Q: What does r2SCAN give for tetragonal Mn4Cu3Ga [P4/mmm, tetragonal]?
A: The volume of the conventional unit cell is 107.1 Å³ and the number of atoms in the cell is 8.

Q: What does MACE-MPA-0 (machine-learned potential) give for orthorhombic BaLaAgS3 [Cmcm, orthorhombic]?
A: The volume of the conventional unit cell (Z = 4) is 641.3 Å³.

Q: What does PBEsol give for ScGaN2 [R-3m]?
A: The volume of the conventional unit cell (hexagonal axes) is 123.6 Å³ and the number of formula units Z is 3.

Q: What does SevenNet-0 (machine-learned potential) give for C14 ZrMn2?
A: The volume of the conventional unit cell (Z = 4) is 173.5 Å³ and the volume per atom is 14.46 Å³.

Q: What does r2SCAN+rVV10 give for orthorhombic SrLa2Rh3Si3 [Pmmn, orthorhombic]?
A: The volume of the conventional unit cell (18 atoms) is 378.9 Å³ and the volume per atom is 21.05 Å³.

Task: estimate the r2SCAN+D3(BJ)-ATM result for orthorhombic Ge2CSe6 [C222, orthorhombic].
Answer: volume of the conventional unit cell (18 atoms) 531.3 Å³ and volume per atom 29.52 Å³

Q: What does PET-OMat-S (machine-learned potential) give for orthorhombic LaZn4 [Cmcm, orthorhombic]?
A: The volume of the conventional unit cell is 397.7 Å³ and the number of formula units Z is 4.

Task: estimate the r2SCAN result for tetragonal SrCu2O2 [I41/amd, tetragonal].
Answer: volume of the conventional unit cell 292.0 Å³ and number of atoms in the cell 20

Task: estimate the PBEsol result for tetragonal VPt8 [I4/mmm, tetragonal].
Answer: volume of the conventional unit cell (Z = 2) 265.0 Å³ and volume per atom 14.72 Å³

Task: estimate the PBEsol result for tetragonal MgTiPt2 [P4/mmm, tetragonal].
Answer: volume of the conventional unit cell 60.93 Å³ and number of formula units Z 1

Q: What does r2SCAN give for orthorhombic ScMg5In2 [Amm2, orthorhombic]?
A: The volume of the conventional unit cell (16 atoms) is 353.8 Å³ and the volume per atom is 22.11 Å³.

Task: estimate the HSE06 result for monoclinic ZnInAlAs2Se [Cm, monoclinic].
Answer: volume of the conventional unit cell (Z = 2) 297.6 Å³

Q: What does r2SCAN give for monoclinic Ag2Au8In [C2/m, monoclinic]?
A: The volume of the conventional unit cell is 411.8 Å³ and the number of atoms in the cell is 22.

Q: What does PBEsol give for rhombohedral Ti2CN [R-3m, rhombohedral]?
A: The volume of the conventional unit cell (hexagonal axes, Z = 3) is 115.0 Å³ and the volume per atom is 9.586 Å³.

Task: estimate the PET-OMAD-S (machine-learned potential) result for orthorhombic HfTiSi4 [Amm2, orthorhombic].
Answer: volume of the conventional unit cell 179.0 Å³ and number of formula units Z 2

Task: estimate the r2SCAN result for monoclinic Zr5TiSn2 [Pm, monoclinic].
Answer: volume of the conventional unit cell (8 atoms) 173.9 Å³

Task: estimate the SevenNet-0 (machine-learned potential) result for rhombohedral Y4Zn3Ga [R-3m, rhombohedral].
Answer: volume of the conventional unit cell (hexagonal axes) 551.5 Å³, number of atoms in the cell 24 and volume per atom 22.98 Å³

Task: estimate the SevenNet-l3i5 (machine-learned potential) result for Pb3Sn [R3m].
Answer: volume of the conventional unit cell (hexagonal axes) 510.8 Å³ and number of formula units Z 3

Task: estimate the PET-OMAD-S (machine-learned potential) result for Y3In3Se2S4 [P1].
Answer: volume of the conventional unit cell 307.2 Å³ and number of formula units Z 1

Q: What does rVV10 give for orthorhombic Ag2ClI [Amm2, orthorhombic]?
A: The volume of the conventional unit cell is 202.2 Å³, the number of atoms in the cell is 8 and the volume per atom is 25.28 Å³.

Q: What does HISS give for tetragonal Mg2OS [I-42d, tetragonal]?
A: The volume of the conventional unit cell is 259.4 Å³ and the number of atoms in the cell is 16.

Q: What does r2SCAN give for triclinic KLiS2O7 [P-1, triclinic]?
A: The volume of the conventional unit cell (22 atoms) is 286.2 Å³.

Q: What does r2SCAN+D4 give for orthorhombic TeO2 [P212121, orthorhombic]?
A: The volume of the conventional unit cell is 184.3 Å³ and the number of formula units Z is 4.

Task: estimate the r2SCAN result for hexagonal TcRu [P-6m2, hexagonal].
Answer: volume of the conventional unit cell (Z = 1) 27.64 Å³

Task: estimate the PBEsol result for trigonal LaYCu2Ni2 [P-3m1, trigonal].
Answer: volume of the conventional unit cell 108.4 Å³ and number of formula units Z 1

Task: estimate the PBE result for alpha-Sn.
Answer: volume of the conventional unit cell 294.9 Å³, number of atoms in the cell 8 and volume per atom 36.86 Å³

Task: estimate the PET-OMat-S (machine-learned potential) result for tetragonal RbLiSe [P4/nmm, tetragonal].
Answer: volume of the conventional unit cell 163.4 Å³ and number of formula units Z 2

Task: estimate the MACE-MPA-0 (machine-learned potential) result for orthorhombic Zr5In [Cmmm, orthorhombic].
Answer: volume of the conventional unit cell (Z = 2) 271.2 Å³

Q: What does r2SCAN give for hexagonal Na6AgAuO2 [P-6m2, hexagonal]?
A: The volume of the conventional unit cell (Z = 1) is 224.1 Å³.

Task: estimate the vdW-DF-C09 result for tetragonal LuCoIn5 [P4/mmm, tetragonal].
Answer: volume of the conventional unit cell (Z = 1) 148.8 Å³

Task: estimate the rev-vdW-DF2 result for ScB2N3 [P63/mmc].
Answer: volume of the conventional unit cell (12 atoms) 135.5 Å³ and volume per atom 11.29 Å³

Q: What does PBEsol give for monoclinic BeZn4Se4Te [Cm, monoclinic]?
A: The volume of the conventional unit cell (Z = 2) is 443.2 Å³.